First-principles data

Task: estimate the r²SCAN result for the (10-10) facet of hexagonal PdTl [P6₃/mmc] (remark: on (10−10), O next to Tl, H to Pd).
Answer: energy barrier for dissociating gaseous H₂O on the surface (r²SCAN) 0.97 eV, kinetic barrier to dissociation of surface-bound H₂O with the r2SCAN meta-GGA 1.27 eV and energy of the H₂O dissociation transition state with the r2SCAN functional 0.969 eV